Simulation summary

FeTi2Si2 (space group P4/mbm); r²SCAN+rVV10; unit-cell volume (Z = 2): 139.1 Å³; volume per atom: 13.91 Å³
SbF3 (space group Ama2, No. 40); RPBE; unit cell volume: 364.5 Å³; number of atoms in the cell: 16
bct C (space group I4/mmm, No. 139); PET-OMat-S (machine-learned potential); volume of the unit cell: 48.16 Å³; number of atoms in the cell: 8; volume per atom: 6.020 Å³
NiYSi3 (space group Cmmm, No. 65); BEEF-vdW; cell volume V (Z = 4): 327.8 Å³
Rh8Mg (space group I4/mmm, No. 139); r2SCAN meta-GGA; unit-cell volume: 252.2 Å³; number of formula units Z: 2
Pt2Re (space group P63/mmc, No. 194); r2SCAN meta-GGA; unit cell volume: 90.36 Å³; number of atoms in the cell: 6; volume per atom: 15.06 Å³
TiLa3Sb5 (space group P63/mcm, No. 193); PET-OMAD-S (machine-learned potential); cell volume V: 485.3 Å³; number of atoms in the cell: 18
ZrSnGe (space group Immm); r2SCAN meta-GGA; cell volume V (Z = 52): 3530 Å³; volume per atom: 22.63 Å³
Al2Sc3N5 (space group Immm, No. 71); DFT-LDA; cell volume: 195.9 Å³; number of atoms in the cell: 20
Mn (space group Fm-3m, No. 225); PBE+SOC; volume of the conventional unit cell: 43.13 Å³; number of atoms in the cell: 4; volume per atom: 10.78 Å³
szomolnokite (FeSO4·H2O) (space group C2/c); vdW-DF-cx; unit cell volume: 362.9 Å³; number of atoms in the cell: 36; volume per atom: 10.08 Å³
Pb2AlNbO6 (space group Fm-3m); revTPSS; unit cell volume: 485.2 Å³; number of atoms in the cell: 40; volume per atom: 12.13 Å³
AgPt3 (space group Cmmm, No. 65); r2SCAN meta-GGA; unit cell volume: 124.8 Å³; number of formula units Z: 2; volume per atom: 15.60 Å³
Al3Pd (space group P21/m, No. 11); r2SCAN meta-GGA; cell volume V (8 atoms): 125.0 Å³
LuTiSn (space group P4/nmm); DFT-LDA; volume of the conventional unit cell: 129.9 Å³; number of formula units Z: 2
o-MAX AlMo2TiC2; HSE06 hybrid DFT; unit cell volume: 142.4 Å³; number of formula units Z: 2; volume per atom: 11.87 Å³